Compound; Space group; Theory; Lowest optical phonon at the zone centre (negative if imaginary) [cm⁻¹]; Birefringence (extraordinary less ordinary index)
Al3As4Ga; P-43m; DFT-PBEsol; 80.91; 0.000